According to r2SCAN meta-GGA, D022 titanium trialuminide has a volume of 15.6 Å³/atom.